Computed values

compound	symmetry	system	functional	result
Zr3Bi2Sb	Cmcm, #63	(010) face	r²SCAN+rVV10	electron work function 4.4 eV
MgHf2C	R-3m, #166	-	PBEsol	incompressibility 101 GPa
Sr2Ag6Al3	R-3c, #167	-	r2SCAN	400–700 nm absorption cross section per volume of a sphere in water in the small-particle limit 22 μm²/μm³; 700–1350 nm absorption cross section per volume of a sphere in water in the small-particle limit 4.2 μm²/μm³
Al(HPO4)(H2PO4)·H2O	P21/c, #14	-	r²SCAN+rVV10	monolayer thickness excluding van der Waals radii 9.42 Å; interlayer d-spacing of the bulk 7.24 Å; minimum interlayer atom–atom distance 1.60 Å
TbCu2Ge2	I4/mmm, #139	-	r2SCAN	abs(CQ) for Ge 27.3 MHz; highest pure quadrupole resonance frequency of germanium 4.54 MHz
MnGaSn2S5	Cmc21, #36	-	r²SCAN+rVV10	C11 110 GPa; C12 22.2 GPa; C13 35.0 GPa; C22 22.7 GPa; C23 12.1 GPa; C33 44.5 GPa
Rb3Nb2AsSe11	Cc, #9	-	r²SCAN+rVV10	main component Vzz of the EFG tensor at As -17.2 ×10²¹ V/m²; asymmetry parameter of the electric field gradient at As 0.57; abs(CQ) for As 129 MHz; highest pure quadrupole resonance frequency of arsenic 68.1 MHz
Cd2TeSe	P-4m2, #115	(100) face, terminated by a half-occupied layer of CdTe, with CdSe beneath	r²SCAN+rVV10	specific surface energy 0.5 J/m^2